{"formula": "LaFe2Ga", "sg": "Pmma, #51", "xc": "r2SCAN", "magnitude of e²qQ/h at the Ga site [MHz]": 15.0, "highest Ga NQR frequency [MHz]": 7.75}
{"formula": "Pt6ZnIn", "sg": "P4/mmm, #123", "xc": "r2SCAN", "magnitude of e²qQ/h at the In site [MHz]": 18.6, "highest In NQR frequency [MHz]": 3.10}
{"formula": "Sc3Zn2Al", "sg": "Cmmm, #65", "xc": "r2SCAN", "magnitude of e²qQ/h at the Al site [MHz]": 1.54, "highest Al NQR frequency [MHz]": 0.431}
{"formula": "MgZr2Zn2", "sg": "Cmmm, #65", "xc": "r2SCAN", "magnitude of e²qQ/h at the Zr site [MHz]": 38.9, "highest Zr NQR frequency [MHz]": 11.6, "EFG Vzz (Zn) [×10²¹ V/m²]": 4.49, "asymmetry parameter of the electric field gradient at Zn": 0.34, "magnitude of e²qQ/h at the Zn site [MHz]": 13.3, "highest Zn NQR frequency [MHz]": 3.89}
{"formula": "ZrTiW", "sg": "Imma, #74", "xc": "r2SCAN", "magnitude of e²qQ/h at the Ti site [MHz]": 16.6, "highest Ti NQR frequency [MHz]": 3.30, "EFG Vzz (W) [×10²¹ V/m²]": 19.4, "asymmetry parameter of the electric field gradient at W": 0.95}
{"formula": "SrRu2Ga5", "sg": "Immm", "xc": "r2SCAN", "magnitude of e²qQ/h at the Ru site [MHz]": 57.4, "highest Ru NQR frequency [MHz]": 15.6}
{"formula": "CsAgTcCl6", "sg": "P-31c, #163", "xc": "r2SCAN+rVV10", "magnitude of e²qQ/h at the Cl site [MHz]": 28.4, "highest Cl NQR frequency [MHz]": 14.4}
{"formula": "BiSb2Te4", "sg": "R-3m, #166", "xc": "r2SCAN+rVV10", "magnitude of e²qQ/h at the Sb site [MHz]": 87.4, "highest Sb NQR frequency [MHz]": 26.2}
{"formula": "Mg3Cr2Si3O12", "sg": "Ia-3d", "xc": "r2SCAN+U", "magnitude of e²qQ/h at the O site [MHz]": 3.48, "highest O NQR frequency [MHz]": 0.995}
{"formula": "Sr2PdAu4Sn3", "sg": "P-4m2, #115", "xc": "r2SCAN", "magnitude of e²qQ/h at the Pd site [MHz]": 36.9, "highest Pd NQR frequency [MHz]": 11.1}
{"formula": "BaCuZn4", "sg": "C2/m, #12", "xc": "r2SCAN", "magnitude of e²qQ/h at the Cu site [MHz]": 3.34, "highest Cu NQR frequency [MHz]": 1.78}
{"formula": "BaSrAuGeSi2", "sg": "Fmmm", "xc": "r2SCAN", "magnitude of e²qQ/h at the Sr site [MHz]": 9.21, "highest Sr NQR frequency [MHz]": 1.41, "EFG Vzz (Ge) [×10²¹ V/m²]": -6.58, "asymmetry parameter of the electric field gradient at Ge": 0.46, "magnitude of e²qQ/h at the Ge site [MHz]": 31.2, "highest Ge NQR frequency [MHz]": 5.11}